Compound & Space group & Theory & Formation energy [eV/atom] \\
\hline
SrCu2SiTe4 & I222, No. 23 & PET-MAD-S 1.6 (machine-learned potential) & -0.53 \\